Simulation summary

Q: What does r²SCAN give for Mg3Au4In4 (Immm)?
A: The absorption cross section per unit volume of a small sphere in water from 400 to 700 nm is 11 μm²/μm³ and the absorption cross section per unit volume of a small sphere in water from 700 to 1350 nm is 1.9 μm²/μm³.

Q: What does r²SCAN+rVV10 give for cubic MgAg(110)/monoclinic Y2SiO5(20-1)?
A: The minimum interfacial distance is 2.02 Å and the interface dipole barrier is 1.51 eV.